{"formula": "SrRuO3", "sg": "Imma", "xc": "PBEsol", "unit cell volume [Å³]": 238.1, "number of formula units Z": 4}